crystal	symmetry	theory	result	experimental value
C5H9LuN2O8	C2221, #20	r2SCAN+rVV10	calculated minimum direct band gap 5.01 eV	-
Li3Ce2NpSe6 (lithium cerium neptunium selenide)	C2/m, #12	hybrid DFT (HSE06)	calculated minimum direct band gap 2.06 eV	-
CsRb2CdBr5 (cesium rubidium cadmium bromide)	I4/mcm, #140	hybrid DFT (HSE06)	calculated minimum direct band gap 4.25 eV; calculated band gap with SOC 4.07 eV	-
Na2Ti6O13	C2/m	GW (G0W0@r2SCAN)	calculated minimum direct band gap 4.92 eV; Z_VBM 0.73; quasiparticle renormalization factor Z at the CBM 0.73	band gap 3.5 eV (powder)
ClISe	P1, #1	hybrid DFT (HSE06)	calculated minimum direct band gap 1.87 eV; calculated band gap with SOC 1.78 eV; calculated direct gap E_g,dir with spin-orbit coupling included 1.87 eV	-
NaCaMnH6 (sodium calcium manganese hydride)	F-43m, #216	hybrid DFT (HSE06)	calculated minimum direct band gap 2.68 eV	-
Na6SnI8	Fm-3m	hybrid DFT (HSE06)	calculated minimum direct band gap 3.58 eV; calculated band gap with SOC 3.26 eV; calculated direct gap E_g,dir with spin-orbit coupling included 3.46 eV	-
Ga2O7Si2	C2/m, #12	DFT (r2SCAN)	calculated minimum direct band gap 4.56 eV	-